| compound | space group | method | result |
|---|---|---|---|
| Mn3AlC | Pm-3m | SevenNet-l3i5 (machine-learned potential) | volume of the unit cell 55.22 Å³; number of formula units Z 1 |
| O$_{4}$PaY | I4$_{1}$/amd | r2SCAN meta-GGA | volume of the unit cell 308.6 Å³; number of atoms in the cell 24 |
| AlBN$_{2}$ | R3m | r2SCAN meta-GGA | volume of the unit cell (hexagonal axes, 12 atoms) 98.47 Å³ |
| CuInPr | P$\bar{6}$2m | r2SCAN meta-GGA | volume of the unit cell 205.6 Å³; number of formula units Z 3 |
| Fe$_{8}$MoNb$_{2}$W | P3m1 | PET-OMat-S (machine-learned potential) | volume of the unit cell 150.5 Å³; number of formula units Z 1 |
| HfGa2Al | I4/mmm | TM | volume of the unit cell 131.1 Å³; number of atoms in the cell 8 |
| H$_{4}$Rb$_{4}$S$_{3}$Te | Cm | HSE06 hybrid DFT | volume of the unit cell 641.9 Å³; number of formula units Z 2 |
| BeBi$_{4}$CdSn$_{2}$ | I$\bar{4}$ | DFT (PBEsol) | volume of the unit cell 539.3 Å³; number of atoms in the cell 16; volume per atom 33.71 Å³ |
| MgMoO$_{6}$Pb$_{2}$ | Pmn2$_{1}$ | r2SCAN meta-GGA | volume of the unit cell 261.4 Å³; number of atoms in the cell 20 |
| HfO$_{4}$Sn | C2/m | MACE-MPA-0 (machine-learned potential) | volume of the unit cell 339.9 Å³; number of atoms in the cell 24 |
| Al$_{2}$C$_{8}$HfTa$_{4}$Zr | P1 | MACE-MPA-0 (machine-learned potential) | volume of the unit cell (16 atoms) 181.7 Å³ |
| Se$_{3}$SnTeZn$_{2}$ | Cm | r2SCAN meta-GGA | volume of the unit cell 382.0 Å³; number of atoms in the cell 14 |
| AlNb4 | C2/m | HSE06 hybrid DFT | volume of the unit cell 174.7 Å³; number of formula units Z 2; volume per atom 17.47 Å³ |
| O$_{2}$PbSeTi | Pmm2 | DFT (PBEsol) | volume of the unit cell 87.54 Å³; number of atoms in the cell 5 |
| NbO$_{12}$Ta$_{5}$Zr$_{2}$ | P1 | DFT (PBEsol) | volume of the unit cell (20 atoms) 276.0 Å³; volume per atom 13.80 Å³ |
| rutile HfO$_{2}$ | - | CHGNet 0.3.0 (machine-learned potential) | volume of the unit cell (Z = 2) 76.33 Å³ |